Computed values

Within DFT (r2SCAN), MoPdPt in Imm2, No. 44 is found to have a calculated band gap with spin-orbit coupling of 0.00 eV.